crystal  space group  system  functional  remark  result
scheelite-type KTcO4  -  Mo_Tc defect  DD-RSH-CAM  further charges may be stable  transition level above valence band (+1/0) 3.42 eV; transition level below conduction band (+1/0) 3.69 eV; transition level above valence band (0/-1) 3.97 eV; transition level below conduction band (0/-1) 3.14 eV
Tb5V2O12  #2  -  r²SCAN+U  -  nearest neighbours (V–O) 1.79 Å; nearest neighbours (Tb–O) 2.28 Å
PbZr3O8  #121  conduction electrons  r²SCAN with spin–orbit coupling  -  highest power factor over relaxation time (300 K) 3.7 ×10¹⁰ W/(m K² s); highest power factor over relaxation time (600 K) 10 ×10¹⁰ W/(m K² s); highest power factor over relaxation time (900 K) 19 ×10¹⁰ W/(m K² s)
MgGeTeO6  #163  -  DFT-r2SCAN  -  magnetic moment 0.00 μB/atom